Calculated properties

1. ZnIn5S8 (#216): r2SCAN+rVV10 magnetic moment 0.00 μ_B/atom
2. SrMnP2O7 (#14): r2SCAN+U magnetic moment 0.00 μ_B/atom
3. CdCoF5 (#71), ferromagnetic (110) sheets with alternating magnetization: r2SCAN magnetic moment 0.00 μ_B/atom
4. MnAl2Si (#14): r2SCAN magnetic moment 0.00 μ_B/atom
5. Sr6Ga2N (#14): r2SCAN magnetic moment 0.00 μ_B/atom
6. Cu3BrCl3 (#176): r2SCAN+U+rVV10 magnetic moment 0.04 μ_B/atom
7. Mn4GaGe3 (#146): BEEF-vdW magnetic moment 0.92 μ_B/atom
8. Y2RhSi2 (C2/m): r2SCAN magnetic moment 0.12 μ_B/atom
9. VAs2O7 (P21): r2SCAN+U magnetic moment 0.00 μ_B/atom
10. YZr3N4 (#221): r2SCAN magnetic moment 0.00 μ_B/atom
11. CoNb4SiTe4 (#72): r2SCAN+rVV10 magnetic moment 0.00 μ_B/atom
12. Ni2CoIn3 (#65), at the lattice parameters of Ni2AuIn3: r2SCAN magnetic moment 0.38 μ_B/atom